indium aluminum sulfide (InAlS<sub>3</sub>) in Cmc2<sub>1</sub>, orthorhombic by HSE -> net magnetic moment 0.00 μB/formula unit
Ho2CF2 in P-3m1 by HSE (remark: other calculations of this phase find no net moment) -> magnetic moment 8.0 μB per formula unit
potassium titanium arsenide (K<sub>2</sub>TiAs<sub>2</sub>) in Ibam, orthorhombic by GGA-PBE -> magnetic moment per formula unit 0.00 μB
uranium tungsten silicide (U<sub>2</sub>W<sub>3</sub>Si<sub>4</sub>) in P2<sub>1</sub>/c, monoclinic by r²SCAN -> magnetic moment 4.45 μB per formula unit
Hf<sub>3</sub>Ni<sub>4</sub>Ge<sub>2</sub>Si<sub>2</sub> in Immm, orthorhombic by r²SCAN -> magnetic moment 0.00 μB/formula unit
Zr3Si4Se in I-4m2 by r²SCAN -> total magnetic moment 0.00 μB per formula unit
Li<sub>3</sub>ZnGa<sub>6</sub> intermetallic in R-3m, rhombohedral by r²SCAN+rVV10 -> total spin moment 0.00 μB per formula unit
silver antimony sulfide (AgSbS<sub>2</sub>) in Cm, monoclinic by HSE -> magnetic moment per formula unit 0.00 μB
barium gallium selenide (BaGa<sub>2</sub>Se<sub>4</sub>) in I422, tetragonal by r²SCAN -> magnetic moment 0.00 μB/formula unit
Sc2(SO4)3 in R-3c by HSE -> total spin moment 0.00 μB per formula unit
Pa<sub>5</sub>SiSb<sub>3</sub> in P6<sub>3</sub>/mcm, hexagonal by r²SCAN+rVV10 (remark: the magnetic order is undecided) -> magnetic moment per formula unit 1.39 μB
scandium silver antimonide (ScAg<sub>3</sub>Sb<sub>2</sub>) in P4/nmm, tetragonal by r²SCAN+rVV10 -> total magnetic moment 0.00 μB/formula unit
potassium mercury scandium oxide (K<sub>3</sub>Hg<sub>2</sub>Sc<sub>3</sub>O<sub>8</sub>) in P-1, triclinic by r²SCAN -> net moment 0.00 μB/formula unit
MnFeCoSi in F-43m by DFT-LDA -> total spin moment per formula unit 3.60 μB
bismuth iron oxide (Bi<sub>2</sub>FeO<sub>5</sub>) in P1, triclinic by r²SCAN+U+rVV10 (remark: the magnetic order is undecided) -> total magnetic moment 0.33 μB per formula unit
Cs3Ag2NpBr9 in P-3m1 by r²SCAN+U -> total spin moment 0.00 μB per formula unit
CsAgRuBr5Cl in P1 by r²SCAN (remark: another spin order may be lower) -> magnetic moment 2.00 μB/formula unit
zirconium titanium chloride (ZrTiCl<sub>6</sub>) in Fm-3m, cubic by SOGGA (remark: not the ground state) -> total magnetic moment per formula unit 1.97 μB
TiVB4 in P6/mmm by r²SCAN -> magnetic moment per formula unit 0.00 μB
YbSn intermetallic in P4/mmm, tetragonal by r²SCAN -> net moment 0.00 μB/formula unit
A15 Ta<sub>3</sub>Si in Pm-3n, cubic by r²SCAN -> magnetic moment 0.00 μB/formula unit
Zr<sub>3</sub>GeO<sub>8</sub> in P-43m, cubic by HSE -> total magnetic moment 0.00 μB/formula unit
lithium gold sulfide (Li<sub>3</sub>AuS<sub>2</sub>) in Ibam, orthorhombic by r²SCAN+D4 -> total magnetization per formula unit 0.00 μB
Ag2ZrF7 in C2/c by PBE0 (remark: the magnetic order is undecided) -> net moment per formula unit 1.0 μB